Simulation summary

## monoclinic Cu2GaMnSe4 [C2, no. 5]
CHGNet 0.3.0 (machine-learned potential) results
unit cell volume (Z = 2): 358.2 Å³

## orthorhombic HgI2 [Cmce, no. 64]
r2SCAN+D4 results
unit cell volume: 508.9 Å³
number of formula units Z: 4